* SrAuAl2 [No. 63], (100) facet, top layer SrAuAl2, then SrAuAl2: r²SCAN E_surf 1.2 J/m²
* Fe8Al2Si [C2/m], (001) surface, 15.8 Å film: SevenNet-0 (machine-learned potential) E_surf 2.2 J/m²
* Hg2SnS2Br2 [P21/c], (10-2) surface: r²SCAN+rVV10 E_surf 0.2 J/m²
* Li3Ag2F4 [P-3m1], (01-16) surface: r²SCAN E_surf 0.5 J/m²
* MgNb4O10 [No. 1], (001) facet: r²SCAN (remark: may be polar) E_surf 1.2 J/m²
* Pd5Al2 [No. 15], (001) facet, 3.6 Å film: BEEF-vdW (remark: doubtful: it includes the strain energy of another functional's geometry) E_surf 1.5 J/m²
* Dy3GaSn4 [No. 174], (10-10) facet: r²SCAN E_surf 0.7 J/m²
* SrMg2P2 [No. 164], (10-11) facet, top layer Mg, then P: r²SCAN E_surf 0.6 J/m²
* half-Heusler MgCuSb, (331) facet: r²SCAN E_surf 0.9 J/m²
* Zr5ZnSn3 [No. 193], (11-22) facet: r²SCAN E_surf 1.6 J/m²
* Sc5Rh4Sn [No. 123], (110) facet, 6.7 Å film: PBEsol E_surf 1.6 J/m²
* BaMg2F6 [No. 123], (100) facet, top layer a half layer of BaF2, then Mg2F4: r²SCAN E_surf 0.5 J/m²
* Li6Pd5As [No. 12], (001) facet: r²SCAN E_surf 1.0 J/m²
* orthorhombic DyAlO3, (100) facet: r²SCAN E_surf 1.7 J/m²
* Mo5Mn [No. 123], (101) facet: r²SCAN E_surf 3.1 J/m²
* Rb2Cu(H2P2O7)2·2H2O [P-1], (010) surface, ending in half a plane of O over H: r²SCAN E_surf 0.3 J/m²